Compound; Space group; System; Theory; Result
Cs2PbZn2S4; C2/m; -; BLYP; hole effective mass (harmonic mean over directions) 1.206 mₑ
chalcopyrite silver gallium telluride; -; -; optB88-vdW; lowest optical phonon frequency at Γ (imaginary shown as negative) 22.49 cm⁻¹
La2Ag3Ga; Pmm2; -; DFT (r2SCAN); density of states at the Fermi level 0.65 per eV per atom
AgInSnTe4; I-4; for T = 300 K; r2SCAN+rVV10; "phononic part of the thermal conductivity 2.0 W/mK; lattice thermal conductivity without isotope scattering 2.0 W/mK; κ_lat (grain size 100 nm) 1.3 W/mK; lattice thermal diffusivity 1.7 mm²/s; isochoric heat capacity Cv 1.18 MJ/(m³ K); anharmonic phonon line width in % of frequency (heat-capacity-weighted average) 1.5"